MACE-MPA-0 (machine-learned potential) predicts that Ge7C (P3m1) has a volume of the unit cell of 330.5 Å³ and a number of atoms in the cell of 16.
r²SCAN predicts that Zr2Ti19Al39 (Pmmm) has a unit-cell volume (60 atoms) of 959.4 Å³.